DFT results

compound  symmetry  case  functional  result
lutetium zirconium oxide (Lu2Zr2O7)  C2/m  p-type conduction  r2SCAN with spin–orbit coupling  S (900 K, doping 1e+18 cm⁻³) 846 uV/K; S (900 K, doping 1e+19 cm⁻³) 647 uV/K; S (900 K, doping 1e+20 cm⁻³) 449 uV/K; S (900 K, doping 1e+21 cm⁻³) 254 uV/K
β1-NiZn  -  -  r²SCAN  reflectance (λ = 450 nm) 44 %; reflectance (λ = 550 nm) 57 %; reflectance (λ = 633 nm) 63 %; reflectance (λ = 650 nm) 63 %